InMgAgF6 in P42nm, No. 102 by r²SCAN -> minimum Mg–F interatomic distance 1.99 Å, minimum In–F interatomic distance 2.08 Å, minimum Ag–F interatomic distance 2.34 Å
CrNi2Ga in P4/mmm by LDA -> compression modulus 201 GPa
Al2Ga2Ba in I4/mmm, No. 139 by r²SCAN -> average Bader charge of Ba 1.17 e, average Bader charge of Ga -1.36 e, average Bader charge of Al 0.77 e
NbAlBaO5 in C2/c, No. 15, Si atom occupying an Al lattice site by r2SCAN with HSE06 band edges (remark: further charges may be stable) -> ZPL for capture of a valence-band hole (initial charge state 0) 3.86 eV, Franck–Condon shift for hole capture at charge 0 0.72 eV, average phonon energy for hole capture in charge state 0 91 meV, lower bound on the HR factor for hole capture at charge 0 7.9, classical barrier ΔE_b for non-radiative hole capture in the 0 charge state 3.39 eV, emission peak energy for radiative hole capture in charge state 0 3.13 eV
La2AuSn2 in C2/m by r²SCAN (remark: metallic, and in good metals electrons carry most of the heat) -> B/G ratio 1.92, longitudinal acoustic velocity 3.73 km s⁻¹, S-wave velocity V_S 2.07 km s⁻¹, mean sound speed 2.31 km s⁻¹, characteristic Debye temperature Θ 225 K, minimum lattice thermal conductivity 0.47 W m⁻¹ K⁻¹
PdCo3SiGe3 in Cm by r²SCAN -> shortest interatomic distance d_min 2.218 Å
alpha-VTeO4 by r2SCAN+U+rVV10 shifted to the HSE06 gap -> long-wavelength refractive index 2.14, electronic contribution to the dielectric constant 4.58, index of refraction at 589 nm 2.20, long-wavelength Δn 0.091, 589 nm birefringence 0.098, ν_d 25
Au2LiNaF8 in C2/m, No. 12 by GGA-PBEsol -> θ_D from elastic constants 178.7 K